Computed values

| Crystal | Symmetry | Functional | Energy above hull [meV/atom] | States at Fermi level [per eV per atom] | Unenhanced Sommerfeld coefficient [mJ/(mol K²)] | Density [g/cm³] | Formation energy with spin-orbit coupling [eV/atom] |
|---|---|---|---|---|---|---|---|
| monoclinic CuMnAm2O6 | P2_1/c | r²SCAN+U | 88 | 0.30 | 7.2 | 10.1 | -2.464 |